1. IrNi (R-3m): MACE-MPA-0 (machine-learned potential) unit cell volume (hexagonal axes) 77.51 Å³, number of atoms in the cell 6
2. Mg$_{3}$Mn$_{2}$SnBr$_{18}$ (P-1, #2): r²SCAN conventional cell volume 651.5 Å³, number of atoms in the cell 24
3. Y$_{2}$SiP (Cmcm, #63): optB86b-vdW unit cell volume 354.2 Å³, number of formula units Z 4
4. NaNCO (Cmcm): HSE06+D3(BJ) cell volume V (Z = 4) 222.2 Å³
5. SnO2 (P42/nmc): r²SCAN cell volume (6 atoms) 68.38 Å³
6. Y$_{2}$Pt$_{5}$Cu$_{2}$Ga (P4/mbm, #127): r²SCAN unit cell volume (20 atoms) 331.4 Å³
7. Sc$_{5}$InN$_{6}$ (P2/m, #10): PBEsol unit cell volume (12 atoms) 137.1 Å³, volume per atom 11.43 Å³
8. SrAgSi$_{3}$ (I4mm, #107): r²SCAN unit cell volume 197.5 Å³, number of formula units Z 2, volume per atom 19.75 Å³
9. ScRh$_{5}$ (Cmmm, #65): MACE-MPA-0 (machine-learned potential) cell volume (Z = 2) 177.8 Å³
10. Fr$_{3}$K$_{2}$AgP$_{2}$ (R-3m, #166): PBEsol cell volume V (hexagonal axes) 839.9 Å³, number of atoms in the cell 24
11. ordered ZrSi$_{0.5}$Ge$_{0.5}$O$_{4}$ (I-4, #82): PET-OMAD-S (machine-learned potential) unit cell volume 242.1 Å³, number of atoms in the cell 24
12. ordered Cs$_{2}$AgP$_{0.5}$As$_{0.5}$ (Amm2, #38): HSE06 volume of the conventional unit cell 587.5 Å³, number of atoms in the cell 16, volume per atom 36.72 Å³
13. In$_{3}$AlN$_{3}$As (Pm, #6): r²SCAN conventional cell volume 140.1 Å³, number of formula units Z 1, volume per atom 17.51 Å³
14. BiAm$_{3}$Ru$_{4}$O$_{14}$ (R-3m, #166): r²SCAN volume of the conventional unit cell (hexagonal axes, Z = 3) 823.0 Å³, volume per atom 12.47 Å³
15. Ba2MgZnAl (Cm): PBEsol cell volume 305.4 Å³, number of atoms in the cell 10
16. NaAuBr$_{2}$ (R-3m, #166): PBEsol unit-cell volume (hexagonal axes) 401.8 Å³, number of formula units Z 3